With r²SCAN, we obtain for Ba2LaRuO6 (space group R-3) (-1% uniaxial strain along [0001]) (remark: not the ground state; without LO-TO splitting) a maximum zone-center phonon frequency (no LO-TO splitting) of 740 cm^-1.
Calculations on AuAlSn (space group P4/nmm) with r²SCAN yield a N(E<sub>F</sub>) including spin-orbit coupling of 0.32 per eV per atom.
Calculations on the (101) surface of CaZn2Al2 (space group I4/mmm) (ending in half a plane of Ca over Al) with r²SCAN yield a vertical relaxation of surface calcium (negative towards the centre of the slab) of -0.22 Å.
Calculations on Ti<sub>2</sub>Ni<sub>5</sub> (space group No. 166) with MACE-MPA-0 (machine-learned potential) yield a bulk modulus B<sub>0</sub> of 166 GPa.